formula; symmetry; case; functional; electron-phonon resistivity at 300 K [μΩ·cm]
orthorhombic intermetallic Co₅Ir; Amm2; -; DFT (PBEsol); 19
hexagonal ordered Ta₀.₅Nb₀.₅N; P6̄; in the unit cell of TaWN₂; r2SCAN meta-GGA; 15